formula & space group & system & method & remark & calculated band gap [eV] \\
\hline
BiNiON & P4/nmm & - & HSE & - & 0.00 \\
C8H12N4 & P-1 & - & rVV10 & - & 2.90 \\
Rb3ThPu2Te6 & C2/m & - & HSE & - & 0.15 \\
Ba8Rh3Se & R-3m & - & r2SCAN+rVV10 & - & 0.00 \\
Mg7S5Se2 & R-3m & - & HSE & - & 2.90 \\
Ba2ScGaS5 & Cmc21 & - & HSE & - & 2.83 \\
BiMg3O5 & P-1 & - & r2SCAN+rVV10 & - & 1.38 \\
Bi3AlO & Pm-3m & - & HSE03 & - & 0.00 \\
Ga4TeSeS2 & Cm & - & MS2 & - & 1.35 \\
FeIr2Cu & R-3m & - & r²SCAN & - & 0.00 \\
W2MoAl7Co & Cm & - & HISS & - & 0.00 \\
TlMnCrS3 & P21/m & - & HSE & - & 1.52 \\
KNaAgCl3 & P21/m & - & HSE & - & 3.91 \\
Pd3P4S2 & P21/c & - & HSE06+D3 & - & 1.64 \\
Ba2GeI6 & R-3m & - & HSE06+D3(BJ) & - & 2.10 \\
Ca2Pb4Se3S3 & Pmmm & - & r²SCAN & - & 1.42 \\
Sr2FeRhO6 & R-3 & - & r2SCAN+U & - & 0.00 \\
Sr8RuIr3O16 & I-4 & - & HSE & - & 0.98 \\
La2Ir3AgSn4 & P-4m2 & - & HSE & - & 0.00 \\
Pt3PdCo4 & P4mm & no spin & HSEsol & - & 0.00 \\
Nd4Ti3SnO14 & R-3m & - & an optimally tuned hybrid & 4f levels left out & 5.05 \\
NaGaCl3Br & Cm & under uniaxial strain of -2.4% in the [010] direction & evGW0@r2SCAN & - & 7.38 \\
CmSb5O12 & R-3m & - & HSE & - & 4.65 \\
ordered NbSe0.75S1.25 & Cm & Cm site ordering, fraction of unlike pairs = 50% & rev-vdW-DF2 & - & 0.00 \\